{"formula": "LiP2RbSi", "sg": "Cccm", "xc": "r²SCAN+rVV10", "magnetic moment per formula unit [μB]": 0.00}